Computed values

[r2SCAN] monoclinic Ag4In [C2/m]: electron-phonon coupling constant λ = 0.288, electrons' mean free path at 300 K = 20.57 nm
[r2SCAN] orthorhombic Y2NiZnSi2 [Pmm2]: electron-phonon coupling constant λ = 0.372, electrons' mean free path at 300 K = 5.913 nm